Computed values

With r2SCAN+rVV10 shifted to the HSE06 gap, we obtain for FrNdCdSe3 (Cmcm) (remark: 4f levels left out) a direct-transition absorption onset at α = 1 × 10⁴ cm⁻¹ of 2.97 eV, a calculated onset energy in excess of the band gap Eg of 0.10 eV, a direct-transition absorption onset at α = 10 × 10⁴ cm⁻¹ of 3.39 eV, an α_direct at λ = 589 nm of 0.00 per μm and an ideal solar cell efficiency η (thickness L = 0.5 μm, direct absorption) of 4.9 %.
Calculations on tetragonal VGaAsO (P4/nmm) with DFT (r2SCAN) yield an As 4s electron count per atom (filled states) of 1.5, a centre of gravity of the occupied As 4s states with respect to the Fermi energy of -11.83 eV, an As 4p electron count per atom (filled states) of 3.5, a centre of gravity of the occupied As 4p states with respect to the Fermi energy of -4.28 eV, an O 2p electron count per atom (filled states) of 5.1 and a centre of gravity of the occupied O 2p states with respect to the Fermi energy of -5.62 eV.
Calculations on tetragonal Sc2Co (I4/mcm) with HSEsol (remark: in its own antiferromagnetic order) yield a magnetic moment of 0.00 μB per atom.
With r2SCAN+rVV10, we obtain for amorphous Zn54In46 oxide (remark: a learned potential made the glass) a mass density (ρ) of 6.273 g/cc, an E-modulus of 99.0 GPa, a mean cation coordination number of 4.79, a bond length (mean) of 2.076 Å and an energy of formation of -1.65 eV/atom.
Calculations on monoclinic BaSn3S6 (P21/m) with r2SCAN+rVV10 yield a bulk modulus K of 51 GPa.
Calculations on triclinic C12H18MnO14S2 (P-1) with r2SCAN+U+rVV10 yield a K/μ of 2.27, a longitudinal sound velocity of 4.27 km/s, a transverse elastic wave velocity vt of 2.25 km/s, an average speed of sound of 2.51 km/s, a Debye temp. of 352 K and a κL,min of 1.1 W/(m·K).
With hybrid DFT (HSE06), we obtain for trigonal Hg2Be4Se3Te3 (P3m1) a V/N of 23.5 A^3/atom.
Calculations on monoclinic Ca2IrCu2 (C2/c) with DFT (r2SCAN) yield an ε2^inter(3 eV) of 9.5 and an ε2^inter(5 eV) of 5.4.
With DFT (r2SCAN), we obtain for tetragonal Re4Al3 (P4/nmm) a modulus of rigidity (G) of 154 GPa and an E-modulus of 383 GPa.
Calculations on cubic Au3TaTe4 (P-43m) (temperature: 600, bands: hse06, carriers: holes, doping: 19) with AMSET without the carriers' screening of phonons (r2SCAN's bands fitted to HSE06's, with spin-orbit coupling) yield a S (AMSET, p = 10¹⁹ cm⁻³, T = 600 K) of 319 μV K⁻¹, a peak thermoelectric power factor (PF) for holes calculated with AMSET at 600 K of 22.0 μW/(cm K²), a p-type PF_max (AMSET, best axis, 600 K) of 22.0 μW/(cm K²), an AMSET p-type PF_best/PF_worst at 600 K and the optimal doping for the best axis of 1.0 and a peak p-type ZT at 600 K with an assumed lattice thermal conductivity of 0.84.
With DFT (r2SCAN), we obtain for orthorhombic Y2Pt4Al3 (Cmce) a density of states at the Fermi level of 0.48 per eV per atom.
With DFT (r2SCAN), we obtain for tetragonal BeSiP2 (I-42d) (absolute temperature 600 K) a lattice thermal conductivity κL of an individual 100 nm crystallite along the a axis of 20 W/(m·K), a κL ∥ b (within one 100 nm grain) of 20 W/(m·K) and a single-grain lattice thermal conductivity κl (c axis, 100 nm grain) of 19 W/(m·K).